Ni₁₂Cu₈Al₃B₆ [Fm3̄m] by r²SCAN => conventional cell volume 1165 Å³, number of atoms in the cell 116, volume per atom 10.04 Å³